First-principles data

With r2SCAN+D3(BJ), we obtain for monoclinic ordered BiPTe<sub>2</sub>I<sub>1.5</sub>Br<sub>0.5</sub> in Cm a mean nearest-neighbour (NN) distance of iodine for a coordination number of 3 of 3.219 Å and a mean nearest-neighbour (NN) distance of bromine for a coordination number of 3 of 3.076 Å.